| crystal | space group | case | theory | result |
|---|---|---|---|---|
| NaBa4Al2B8O18Br3 | P42nm | - | r2SCAN shifted to the HSE06 gap | n(0) 1.71; high-frequency relative permittivity 2.91; RI at 589 nm 1.73; long-wavelength Δn 0.011; 589 nm birefringence 0.011; V-number 53 |
| Sc5As4P | I4/m | - | DFT-r2SCAN | average imaginary part of the interband relative permittivity (800–2500 nm) 7.9 |
| IrSbS$_{0.75}$Te$_{0.25}$ | P2$_{1}$3 | randomly mixed alloy | DFT-HSE06 | calculated band gap in the presence of spin-orbit coupling 1.83 eV; calculated smallest direct gap 2.15 eV; calculated band gap bowing parameter 0.78 eV; E$_{g}$ bowing b including spin-orbit effects 0.60 eV |
| monoclinic ordered In$_{0.125}$Ga$_{0.875}$N | Cm | neutral In vacancy, In-rich chemical potentials | DFT-r2SCAN | ΔE$_{f}$ without atomic relaxation 6.09 eV; total magnetic moment change ΔM 3 Bohr magnetons |